DFT results

V_Cu in CuHg2InS4 [Pmn21] (in the growth environment that most promotes this defect) was studied in r2SCAN with HSE06 band edges, where its defect formation energy E^f for a mid-gap Fermi level equals 0.73 eV.